Simulation summary

crystal & theory & band offset VBM(BeO$_2$H$_2$) − VBM(CuI) [eV] & band offset CBM(BeO$_2$H$_2$) − CBM(CuI) [eV] \\
\hline
film of P2$_1$2$_1$2$_1$ BeO$_2$H$_2$(001) on P6$_3$mc CuI(10$\bar{1}$0) & r2SCAN+rVV10 with HSE06 band edges & -4.02 & 0.994 \\